Values from experiment

Q: What Sommerfeld coefficient has been measured for Nb0.25V0.75?
A: 8.8 mJ/(mol K²).

Task: give the experimental result for CeAl2 (low-temperature value in the magnetically ordered state).
Answer: Sommerfeld coefficient 135 mJ/(mol K²)

Task: give the experimental result for Mo2BC (orthorhombic, nominal composition).
Answer: Sommerfeld coefficient 8.48 mJ/(mol K²)

Task: give the experimental result for NbB2.
Answer: Sommerfeld coefficient 2.331 mJ/(mol K²)

Task: give the experimental result for Sn (normal state).
Answer: Sommerfeld coefficient 1.8 mJ/(mol K²)

Task: give the experimental result for Nb0.75Zr0.25 (average of two published values).
Answer: Sommerfeld coefficient 9.55 mJ/(mol K²)

Task: give the experimental result for Li0.9Mo6O17 (purple bronze).
Answer: Sommerfeld coefficient 6 mJ/(mol K²)

Task: give the experimental result for Rh (from heat capacity above 10 K).
Answer: Sommerfeld coefficient 4.85 mJ/(mol K²)

Q: What Sommerfeld coefficient has been measured for La0.5Ca0.5Mn0.9Cu0.1O3 (zero magnetic field)?
A: 11.6 mJ/(mol K²).

Task: give the experimental result for TiH1.76.
Answer: Sommerfeld coefficient 4.041 mJ/(mol K²)

Q: What Sommerfeld coefficient has been measured for UPdSb (P63/mmc, CaIn2 type, low-temperature C/T, lowest T or extrapolated to 0 K)?
A: 62.1 mJ/(mol K²).